{"compound": "TaPd12Al3", "space_group": "P4/mmm", "method": "r2SCAN meta-GGA", "remark": "metallic, and in good metals electrons carry most of the heat", "bulk over shear modulus": 2.70, "longitudinal sound speed [km/s]": 5.09, "transverse sound speed [km/s]": 2.53, "mean sound speed [km/s]": 2.84, "Debye temperature [K]": 346, "minimum lattice thermal conductivity [W/(m K)]": 0.94}
{"compound": "C32H18F4", "space_group": "P-1", "method": "r²SCAN+rVV10", "distance to the next valence band [eV]": 0.77}
{"compound": "diamond(110) contacted by Hf3Rh5", "method": "r2SCAN meta-GGA", "interface energy [J/m²]": 4.08}
{"compound": "Cu3Si", "space_group": "Pmmn", "system": "(100) surface, ending in Cu3Si over Cu3Si", "method": "r2SCAN meta-GGA", "surface energy [J/m2]": 1.3}
{"compound": "normal spinel dimagnesium titanate", "method": "r2SCAN meta-GGA", "field gradient's asymmetry (O)": 0.00, "quadrupole coupling size (O) [MHz]": 1.52, "highest NQR line (O) [MHz]": 0.455}
{"compound": "amorphous Nb28.57O71.43", "system": "Hf atom occupying a Nb site (HfNb)", "method": "HSE06 hybrid DFT", "remark": "this method failed its lab check; a learned potential made the glass; the carrier often lies away from the defect", "standard deviation over sites of the transition level above valence band (-1/-2) [eV]": 0.11}
{"compound": "double perovskite NaLa2OsO6", "system": "at 600 K", "method": "r2SCAN meta-GGA", "frequency below which heat is carried (50%) [cm-1]": 46, "frequency below which heat is carried (90%) [cm-1]": 126}
{"compound": "Rh2AlIn", "space_group": "P-3m1", "method": "GGA-PBEsol", "formation energy [eV/atom]": -0.7}
{"compound": "FrCuPuTe3", "space_group": "Cmcm", "method": "r²SCAN+rVV10", "sizes of spin moments (with spin-orbit coupling, Pu) [μB]": 4.35}
{"compound": "amorphous Zr33.33O66.67", "system": "Sb atom occupying a Zr site (SbZr), mean over sites", "method": "HSE06 hybrid DFT", "remark": "this method failed its lab check; a learned potential made the glass", "effective correlation energy U (charge 0) [eV]": -1.23}
{"compound": "Cr2CoNi9", "space_group": "P4/mmm", "method": "r2SCAN meta-GGA", "resistivity times mean free path along worst axis [×10⁻¹⁶ Ω m²]": 18.2, "spin polarisation of current [%]": 18}
{"compound": "Ni2AgZn9", "space_group": "P4/mmm", "method": "r2SCAN meta-GGA", "states at the Fermi level per eV per atom of its element (Ni 3d)": 0.49, "states at the Fermi level per eV per atom of its element (Ag 4d)": 0.027, "states at the Fermi level per eV per atom of its element (Zn 3d)": 0.006}